First-principles data

crystal & space group & method & result \\
\hline
cubic As6 Ir7 Mg4 & Im-3m & PBEsol+SOC & λ$_e$-ph 0.36; share of the total EPC constant due to the three lowest-frequency phonon branches 15 %; superconducting T$_c$ 0.10 K; superconducting Tc from anisotropic theory 0.00 K; superconducting transition temperature from the McMillan formula 0.12 K; Tc (Allen-Dynes) 0.12 K \\
Ba3Ag3Ga8 & Immm & r2SCAN & real relative permittivity (n² − k²) at 633 nm 1.9; imaginary part of the dielectric constant at a wavelength of 633 nm 24 \\